First-principles data

We ran r²SCAN on La2MnIr2 (No. 71) and found that its N(EF) including spin-orbit coupling is 0.68 per eV per atom and its E_coh with spin-orbit coupling is 5.39 eV/atom.

When Ag8In2Sn (No. 12) is calculated with r²SCAN, the N(EF) including spin-orbit coupling is 0.27 per eV per atom.

When Co3Ir (Imm2) is calculated with r²SCAN, the N(EF) including spin-orbit coupling is 0.90 per eV per atom and the E_coh with spin-orbit coupling is 5.05 eV/atom.

When MgIn14Bi (No. 38) is calculated with r²SCAN, the N(EF) including spin-orbit coupling is 0.41 per eV per atom.

We ran r²SCAN on VMoAu (No. 12) and found that its N(EF) including spin-orbit coupling is 0.54 per eV per atom.

We ran r²SCAN on Ag5In2Sn (No. 139) and found that its N(EF) including spin-orbit coupling is 0.30 per eV per atom.

When Ni3VTe4 (No. 215) is calculated with r²SCAN, the N(EF) including spin-orbit coupling is 0.53 per eV per atom.

We ran r²SCAN on Ca4TiTa3N8 (No. 166) and found that its N(EF) including spin-orbit coupling is 0.30 per eV per atom and its E_coh with spin-orbit coupling is 6.11 eV/atom.

We ran r²SCAN on CoSn2 (No. 140) and found that its N(EF) including spin-orbit coupling is 0.30 per eV per atom.

We ran r2SCAN+rVV10 on TaSe2S (Cmcm) and found that its N(EF) including spin-orbit coupling is 0.37 per eV per atom.

When CaIr2In3 (Cmcm) is calculated with r²SCAN, the N(EF) including spin-orbit coupling is 0.54 per eV per atom.

When Ce6US12 (No. 148) is calculated with r2SCAN+rVV10, the N(EF) including spin-orbit coupling is 1.06 per eV per atom.